Computed values

- Ba2CoF6 in I4/mmm: r2SCAN+U total spin moment per formula unit 0.00 μB
- Ti₅Ga₃ in P6₃/mcm: DFT-r2SCAN total spin moment per formula unit 1.77 μB
- NdAg₅As₂ in P4/nmm: DFT-r2SCAN (remark: 4f moments left out) magnetic moment 0.00 μB per formula unit
- α-BaTi(PO₄)₂: DFT-r2SCAN magnetic moment per formula unit 0.00 μB
- CrSe in P6₃/mmc: DFT (LDA) net moment per formula unit 3.07 μB
- BaEu₄Y in P4/mmm: DFT-PBEsol (remark: another spin order may be lower) total spin moment per formula unit 30.05 μB
- HfZr₅N₄ in C2/m: DFT-r2SCAN magnetic moment 0.00 μB/formula unit
- Mg₄Te₃Se in Pm3̄m: DFT-r2SCAN total magnetic moment per formula unit 0.00 μB
- Sc₂FePd in P4/mmm: DFT-r2SCAN total magnetic moment per formula unit 1.2 μB
- MoCo₃ in Pmmn: DFT-PBEsol (remark: another spin order may be lower) net magnetic moment 1.20 μB per formula unit
- Sc₄GaSiO in Cmcm: DFT-r2SCAN total spin moment 0.94 μB/formula unit
- L10 NiPt: DFT (LDA) total magnetic moment 0.00 μB/formula unit
- HfVO₄ in Cmmm: DFT-PBEsol (remark: other calculations of this phase find no net moment) magnetic moment 1.00 μB/formula unit
- Pt₃B₂ in R32: DFT-r2SCAN total magnetic moment per formula unit 0.00 μB
- rhombohedral YOF: DFT-PBE total magnetic moment per formula unit 0.00 μB
- Mg3HgB6O13 in R3m: DFT-r2SCAN net moment per formula unit 0.00 μB